First-principles data

crystal, symmetry, functional, result
Sr3MgIr2O9, "P-3m1, No. 164", r2SCAN, size of the spin moment per iridium atom with spin-orbit interaction included 0.71 μ_B
Rb2CrNpS4, "P2/m, No. 10", r2SCAN+rVV10, size of the spin moment per chromium atom with spin-orbit interaction included 3.10 μ_B; size of the spin moment per neptunium atom with spin-orbit interaction included 3.30 μ_B; spin contribution to the total magnetic moment with SOC 6.86 μB per formula unit